Simulation summary

With r2SCAN, we obtain for Nd2MgGe2 (P4/mbm) a rigidity modulus of 52.6 GPa, an E-modulus of 126 GPa, a Poisson coefficient of 0.20, a D_calc of 6.22 g/cm3, a bulk modulus of 70.5 GPa and an A^U of 0.65. With r2SCAN, we obtain for ScHfPtCu (F-43m, No. 216) a formation energy per atom of -0.71 eV/atom. With r2SCAN, we obtain for interstitial H in fcc Ca (Fm-3m) a binding energy Eb of one inserted H atom of 0.80 eV, a partial atomic volume of a single added H atom of 1.4 Å^3 and a H-induced change in net cell magnetic moment (one atom added) of 0.00 Bohr magnetons. With Stillinger-Weber (force field), we obtain for ordered CdSe0.125Te0.875 (R3m, No. 160) (remark: without LO-TO splitting) a highest phonon wavenumber at q = 0 (without LO–TO splitting) of 232 cm^-1. Calculations on NiPd4Ag (P4/mmm, No. 123) with r2SCAN yield an optical dielectric constant (real part, 633 nm) of -12 and an Im(ε) at 633 nm of 17. Calculations on Rb3AgCo2Cl8 (P-3m1, No. 164) with r²SCAN+U+rVV10 shifted to the HSE06 gap yield an energy at which direct absorption first reaches 1 per micrometre of 4.38 eV, a computed onset–gap separation (E_onset − E_gap) of 0.37 eV, an energy at which direct absorption first reaches 10 per micrometre of 4.67 eV, a direct contribution to the absorption coefficient at 589 nm of 0.00 per μm and a η_max of an ideal 0.5 μm thick solar cell (direct transitions only) of 0.0 %. Calculations on La2InRhO6 (P2_1/c, No. 14) with r²SCAN shifted to the HSE06 gap yield an energy at which direct absorption first reaches 1 per micrometre of 3.46 eV, a computed onset–gap separation (E_onset − E_gap) of 0.37 eV, an energy at which direct absorption first reaches 10 per micrometre of 3.66 eV, a direct contribution to the absorption coefficient at 589 nm of 0.00 per μm and a η_max of an ideal 0.5 μm thick solar cell (direct transitions only) of 1.7 %. With r2SCAN, we obtain for the (01-12) surface of Hf3O (R-3c, No. 167) a vacuum work function of 3.75 eV. With r2SCAN, we obtain for Fe5B3 (I4/mcm, No. 140) a magnetic moment of 1.45 μB per atom. Calculations on Mg2LuAg (F-43m) (on the lattice of Mg2LaAg) with r2SCAN yield a D(E) averaged from about 0.2 eV below to about 0.2 eV above EF of 0.624 states/eV per atom and an average vF of 5.669 10⁵ m/s. Calculations on Ca2AsI (R-3m, No. 166) with r²SCAN+rVV10 yield a compression modulus of 36 GPa. With r2SCAN, we obtain for Ti5Rh4Zn (P4/mmm) an imaginary part of the dielectric constant due to interband transitions at 3 eV of 18 and an imaginary part of the dielectric constant due to interband transitions at 5 eV of 12. With BEEF-vdW, we obtain for MnCo2Ir2ZnGa2 (P4mm) a formation energy per atom of -0.27 eV/atom. Calculations on Mg2AgBi (P4/mmm, No. 123) with r2SCAN yield a Vzz at the Mg nucleus of -0.51 ×10²¹ V/m², a η of the EFG at Mg of 0.13, a magnitude of CQ(Mg) of 2.45 MHz, a Mg NQR frequency ν_NQR (highest line) of 0.731 MHz, a Vzz at the Ag nucleus of -1.57 ×10²¹ V/m² and a η of the EFG at Ag of 0.00. With r2SCAN, we obtain for EuGdAlO4 (I4mm, No. 107) a formation energy per atom of -3.42 eV/atom. Calculations on W2CoPtNi2 (P4mm, No. 99) with LAK yield a D(E) averaged from about 0.2 eV below to about 0.2 eV above EF of 0.703 states/eV per atom, a spin polarization ratio near the Fermi energy of -15.41 % and a maximum spin magnetic moment on a single atom of 1.883 Bohr magnetons. With r²SCAN+SOC, we obtain for positive charge carriers (holes) in hydrohalite (NaCl·2H2O) (remark: The holes are so heavy that they may hop rather than move in bands, which the calculation assumes) a thermopower at 300 K for a doping level of 1e+18 cm⁻³ of 788 uV/K, a thermopower at 300 K for a doping level of 1e+19 cm⁻³ of 590 uV/K, a thermopower at 300 K for a doping level of 1e+20 cm⁻³ of 391 uV/K and a thermopower at 300 K for a doping level of 1e+21 cm⁻³ of 192 uV/K. Experiment gives CsFeCl4 (Pnma) a density of 2.74 g/cm³ (BaSO4 type, single crystal). With r²SCAN+U+rVV10, we obtain for CsFeCl4 (Pnma) an energy above the hull (EAH) of 9 meV/atom and a D_calc of 2.90 g/cm3. With r²SCAN+U, we obtain for Ba2LaFe3O8 (P4/mmm, No. 123) a rate of change of the band gap with pressure of -42.1 meV/GPa, a computed volume deformation potential of the band gap aV of 5.75 eV, a computed direct-gap volume deformation potential aV of 4.85 eV, a d(log moment)/d(log volume) of 0.13 and a bulk modulus of 137 GPa. With HSE06, we obtain for C7H13O8N (P1) a computed direct gap Eg^dir of 6.41 eV and a computed band gap in the presence of spin-orbit coupling of 6.41 eV. With PET-OMAD-S (machine-learned potential), we obtain for ordered Cd0.4Hg0.2Mg0.4S0.8Se0.2 (Imm2, No. 44) a cell volume per atom of 19.6 Å³/atom. With r²SCAN+U+rVV10 shifted to the HSE06 gap, we obtain for InCrSn2Cl8 (P-1, No. 2) a computed onset–gap separation (E_onset − E_gap) of 0.18 eV, an energy at which direct absorption first reaches 10 per micrometre of 4.31 eV, a direct contribution to the absorption coefficient at 589 nm of 0.00 per μm and a η_max of an ideal 0.5 μm thick solar cell (direct transitions only) of 5.9 %. With r2SCAN, we obtain for Sc2Ni3Pt3 (Pmmm, No. 47) an average Bader volume per Sc atom of 9.2 Å^3, an average Bader volume per Ni atom of 12.5 Å^3 and an average Bader volume per Pt atom of 19.2 Å^3. Calculations on electron carriers in ordered Ba0.2Sr0.8O (C2/m, No. 12) with r²SCAN+SOC yield a thermopower at 300 K for a doping level of 1e+18 cm⁻³ of -500 uV/K, a thermopower at 300 K for a doping level of 1e+19 cm⁻³ of -308 uV/K, a thermopower at 300 K for a doping level of 1e+20 cm⁻³ of -140 uV/K and a thermopower at 300 K for a doping level of 1e+21 cm⁻³ of -39 uV/K. Calculations on La3GaSe6 (Cmc2_1, No. 36) with r²SCAN+rVV10 shifted to the HSE06 gap yield a n∞ of 2.56, an ion-clamped dielectric constant of 6.57, a refractive index n (λ = 589 nm) of 2.77, a long-wavelength birefringence of 0.061, a 589 nm birefringence of 0.078 and an energy at which direct absorption first reaches 1 per micrometre of 2.72 eV. Calculations on Na2Tl3GaBr6 (C2/m, No. 12) with HSE06 yield a computed direct gap Eg^dir of 2.69 eV, a computed band gap in the presence of spin-orbit coupling of 2.51 eV and a computed lowest direct bandgap including spin-orbit interaction of 2.56 eV. With HSE06+SOC, we obtain for positive charge carriers (holes) in Sc2O2S (P-3m1, No. 164) a thermopower at 900 K for a doping level of 1e+18 cm⁻³ of 718 uV/K, a thermopower at 900 K for a doping level of 1e+19 cm⁻³ of 520 uV/K, a thermopower at 900 K for a doping level of 1e+20 cm⁻³ of 323 uV/K and a thermopower at 900 K for a doping level of 1e+21 cm⁻³ of 132 uV/K. Calculations on CoGaWO6 (P4_2nm, No. 102) with r²SCAN+U yield a formation energy per atom of -1.86 eV/atom. With HSE06, we obtain for Li3CrV2Se6 (C2/m, No. 12) a computed direct gap Eg^dir of 0.82 eV. With HSE06, we obtain for a vacancy on the niobium sublattice in GaNbO4 (C2/m, No. 12) (remark: further charges may be stable) a (0/3+) thermodynamic transition level above the valence band edge of 1.24 eV, a (0/3+) thermodynamic transition level below the conduction band edge of 3.88 eV, a (-/0) thermodynamic transition level above the valence band edge of 2.11 eV, a (-/0) thermodynamic transition level below the conduction band edge of 3.01 eV, a (2-/-) thermodynamic transition level above the valence band edge of 2.90 eV and a (2-/-) thermodynamic transition level below the conduction band edge of 2.22 eV. With a dielectric-dependent hybrid+SOC, we obtain for Sr0.5Pb0.5Sn0.5Ti0.5O3/BiScO3 on PbTiO3(001) (remark: this method failed a lab check: barrier for electrons) a conduction band offset of BiScO3 with respect to Sr0.5Pb0.5Sn0.5Ti0.5O3 of 0.016 eV. Calculations on SbAlSe3 (R3m, No. 160) with HSE06+D3 yield a minimum optical phonon frequency ω_min at the Γ point (imaginary modes negative) of 53.36 cm^-1.